Ce2UOs3 (R-3m) by r2SCAN meta-GGA -> resistivity times mean free path along worst axis 21.7 ×10⁻¹⁶ Ω m²
La3Pt2Sn7 (Cmmm) by r2SCAN meta-GGA -> resistivity times mean free path along worst axis 58.9 ×10⁻¹⁶ Ω m²
MnSb3 (Pnma) by r2SCAN meta-GGA -> resistivity times mean free path along worst axis 46.2 ×10⁻¹⁶ Ω m², spin polarisation of current 48 %
Sr2Cu4AlGe3 (P-4m2) by r2SCAN meta-GGA -> resistivity times mean free path along worst axis 17.9 ×10⁻¹⁶ Ω m²
Ti6Fe5Ga (Immm) by r2SCAN meta-GGA -> resistivity times mean free path along worst axis 18.6 ×10⁻¹⁶ Ω m², spin polarisation of current 59 %
Y6Au2Se3S (C2/m) by r2SCAN meta-GGA -> resistivity times mean free path along worst axis 39.9 ×10⁻¹⁶ Ω m²
MnNbRhSe4 (Cm) by r2SCAN meta-GGA -> resistivity times mean free path along worst axis 136 ×10⁻¹⁶ Ω m²
LiTl4Np3Te8 (R-3m) by r²SCAN+rVV10 -> resistivity times mean free path along worst axis 78.8 ×10⁻¹⁶ Ω m², spin polarisation of current 56 %
Au5AlSn4 (P-1) by r2SCAN meta-GGA -> resistivity times mean free path along worst axis 12.7 ×10⁻¹⁶ Ω m²
Y2CoNi3P4 (P-4m2) by r2SCAN meta-GGA -> resistivity times mean free path along worst axis 37.7 ×10⁻¹⁶ Ω m², spin polarisation of current 33 %
Zr3CSe3 (P21/m) by r2SCAN meta-GGA -> resistivity times mean free path along worst axis 413 ×10⁻¹⁶ Ω m²
ErNi2B2 (C2/c) by r2SCAN meta-GGA -> resistivity times mean free path along worst axis 24.2 ×10⁻¹⁶ Ω m²
Y2PtTe (R-3m) by r²SCAN+rVV10 -> resistivity times mean free path along worst axis 28.4 ×10⁻¹⁶ Ω m²
SrCu2Ga3 (P6/mmm) by r2SCAN meta-GGA -> resistivity times mean free path along worst axis 13.3 ×10⁻¹⁶ Ω m²
Ti4Nb4Mo3 (C2/m) by r2SCAN meta-GGA -> resistivity times mean free path along worst axis 16.4 ×10⁻¹⁶ Ω m²
Ca8Au2N3 (C2/m) by r2SCAN meta-GGA -> resistivity times mean free path along worst axis 169 ×10⁻¹⁶ Ω m²